DFT results

r2SCAN gives La4N2S in C2/m, #12 a conventional cell volume of 337.4 Å³ and a number of formula units Z of 2.
HSE06 gives Cd2AlBiO6 in R3, #146 a conventional cell volume (hexagonal axes) of 371.2 Å³ and a number of formula units Z of 3.
r2SCAN predicts that CdZnSe2 in P-4m2, #115 has a conventional cell volume of 102.6 Å³, a number of formula units Z of 1 and a volume per atom of 25.66 Å³.
r2SCAN+U+rVV10 predicts that Pb4Fe3ScO4(BO3)4 in P21/c has a conventional cell volume of 708.4 Å³, a number of formula units Z of 2 and a volume per atom of 12.65 Å³.